| Compound | Space group | System | Method | Remark | Result |
|---|---|---|---|---|---|
| MgSb2Te4 | R-3m | - | Meep, on r2SCAN+rVV10 with the gap of HSE06 | - | 193 nm extinction ratio as a wire-grid polarizer 11.8 dB; transmission of the wire grid at 193 nm 24 % |
| CeGeOSe2 | P2_1/m | - | DFT-r2SCAN | - | electronic density of states at the Fermi level N(EF) 0.76 per eV per atom |
| CeAg3F7 | Cm | - | DFT-r2SCAN | - | volume per atom 16 Å³ per atom |
| Ti8CN7 | Fm-3m | dilute Ta solute on Ti's site | DFT-r2SCAN | with a chemical potential of -2.24 eV for the replaced atom | heat of solution ΔH_sol from the pure element -0.82 eV |
| Al7As4Sb3 | R3 | - | DFT (LDA) | - | CBM effective mass 0.35 mₑ |
| UPt2Si | Pnma | - | DFT-r2SCAN | - | bulk modulus B0 155 GPa |
| LaScO3 | P2/c | - | DFT-PBEsol | - | E_form -3.4 eV per atom |
| CsLiAgCl3 | Cmcm | - | r2SCAN+rVV10 | - | Li quadrupolar coupling constant CQ (absolute value) 0.043 MHz; frequency of the uppermost Li NQR line 0.022 MHz; electric field gradient Vzz at Ag 2.05 ×10²¹ V/m²; η of the EFG at Ag 0.61 |
| 4H-SiC | P63mc | B on C's site next to interstitial C | DFT-HSE06 | B_C–C_i(+2) has rearranged away from the named sites; B_C–C_i(+1) has rearranged away from the named sites | (+/2+) charge transition level above the VBM 1.47 eV; (+/2+) charge transition level below the CBM 1.67 eV |
| ordered W0.25Mo0.75 | P4/mmm | - | DFT-r2SCAN | - | unscreened free-carrier plasma energy ħω_p 7.42 eV; lowest principal unscreened plasma frequency 7.32 eV; position of the lowest plasmon resonance 10.90 eV; solar absorptivity of the opaque material 35 %; visible light transmittance of a 10 nm film 15 %; energy width ΔE of the hyperbolic window 0.00 eV |
| AgCuSb | P4/nmm | - | DFT-PBEsol | - | C33 161.8 GPa; C44 14.47 GPa; isotropic Poisson ratio (VRH) 0.392; longitudinal sound velocity vl (polycrystalline) 3.741 km/s; polycrystalline transverse sound velocity 1.574 km/s; Debye temperature derived from elastic moduli 201.4 K |
| titanium monoboride | Pnma | isolated Si solute atom | DFT-r2SCAN | it replaces B; with a chemical potential of -1.79 eV for the replaced atom | heat of solution ΔH_sol from the pure element -0.83 eV |
| Pb3SnTe4 | Pmn2_1 | - | r2SCAN with spin–orbit coupling | - | valence-band spin-splitting energy 61 meV; spin splitting ΔCB 32 meV |
| α-CsCl | Pm-3m | - | r2SCAN with spin–orbit coupling | - | ΔSO 0.20 eV; valence-band spin-splitting energy 0.00 meV; valence-band spin-splitting coefficient α 0.00 eV Å; spin splitting ΔCB 0.00 meV; spin-splitting parameter α of the conduction band 0.00 eV Å |
| Ca3Ag2Cu | Cmmm | - | WC | - | E_form -0.2 eV per atom |
| MgRhCuAg | F-43m | - | DFT-r2SCAN | - | mean atoms-in-molecules (AIM) basin volume for Mg 5.2 Å^3; mean atoms-in-molecules (AIM) basin volume for Rh 21.0 Å^3; mean atoms-in-molecules (AIM) basin volume for Cu 12.8 Å^3; mean atoms-in-molecules (AIM) basin volume for Ag 19.0 Å^3 |
| TiSi3O8 | P2/m | - | DFT-PBEsol | - | CBM effective mass 1.09 mₑ |
| wurtzite ZnO | P63mc | In on Zn's site next to Mg on Zn's site | DFT-HSE06 | - | Eb (> 0 is attractive) for Fermi level at the valence band maximum 0.00 eV; Eb (> 0 is attractive) for Fermi level in the middle of the gap 0.00 eV; Eb (> 0 is attractive) for Fermi level at the conduction band minimum 0.00 eV; Eb (> 0 is attractive) for neutral defects 0.00 eV |
| Zr6Pd7Al16 | Fm-3m | - | DFT-r2SCAN | - | per-axis rms displacement of Zr atoms from equilibrium at 0 K 0.037 angstrom; per-axis rms displacement of Pd atoms from equilibrium at 0 K 0.036 angstrom; per-axis rms displacement of Al atoms from equilibrium at 0 K 0.050 angstrom |
| Y8Ir | P-62m | - | DFT-r2SCAN | - | E_form -0.2 eV per atom |
| Sr3LaP3 | P2_13 | - | r2SCAN+rVV10 and r2SCAN | signs depend on the cell's orientation | piezoelectric tensor component e14 0.28 C m⁻² |
| Ca4Al5Si6 | Cmc2_1 | - | DFT-r2SCAN | - | modulus of elasticity in shear 39.4 GPa; Young's modulus 97.4 GPa; Poisson's ratio 0.24; mass per unit volume 2.46 g/cc; bulk modulus (K) 61.6 GPa; AU 0.36 |
| ZrGe3Si2N8 | R-3m | - | DFT-r2SCAN | - | volume per atom 10 Å³ per atom |
| NaLi2USe4 | I4/mmm | - | DFT-r2SCAN | - | DOS effective mass md* of the conduction band 4.9 mₑ; conduction-band effective DOS at 300 K 2.8e+20 cm⁻³; separation between the lowest conduction band and the next one of the same spin 0.06 eV; mh* 0.73 mₑ; hole DOS effective mass 2.6 mₑ; effective valence band density of states (300 K) 1.1e+20 cm⁻³ |
| CaInLiS3 | C2/m | - | DFT-PBEsol | - | static relative permittivity 21 |
| NaSn2VBr8 | P2/m | - | r2SCAN+U+rVV10 shifted to the HSE06 gap | - | computed offset of the absorption onset above the band gap 0.23 eV; optical absorption edge at 10 μm⁻¹ (direct transitions only) 3.08 eV; α_dir(589 nm) 5.2 per μm; ideal solar cell efficiency for a 0.5 μm thick absorber with direct absorption only 21.6 % |
| sodium dihydrogen phosphide | C2/c | - | r2SCAN+rVV10 | - | E_form -0.3 eV per atom |
| ordered SrCaMg0.5Cd0.5P2 | Cm | uniaxially strained by +2% along [100] | MACE-MPA-0+D3(BJ) (machine-learned potential) | - | volume per atom 24 Å³ per atom |
| NbTa7 | P4/mmm | - | PBEsol+DMFT | - | largest local d moment surviving at long times in the paramagnet 0.115 μB; largest unscreened (instantaneous) d-shell local moment 1.732 μB; quasiparticle mass renormalisation 1.015 |
| YRhAl | Pnma | - | DFT-r2SCAN | - | R at λ = 450 nm 55 %; R at λ = 550 nm 53 %; R at λ = 633 nm 51 %; R at λ = 650 nm 54 % |
| BiCu2O2(PO4) | Pnma | at a temperature of 600 K | DFT-r2SCAN | - | lattice thermal conductivity κL 1.5 W/mK; lattice thermal conductivity κl in the absence of isotopic disorder 1.5 W/mK; phonon thermal conductivity for a grain size of 100 nm 1.4 W/mK; phononic thermal diffusivity 0.47 mm²/s; constant-volume volumetric heat capacity ρc_v 3.14 MJ/(m³ K); anharmonic phonon linewidth as a percentage of phonon frequency (weighted by heat capacity) 5.2 |
| B4PAs2Sb | Pmm2 | - | DFT-HSE06 | - | computed direct gap Eg,dir 1.419 eV; direction-averaged hole mass mh (harmonic mean) 0.258 mₑ |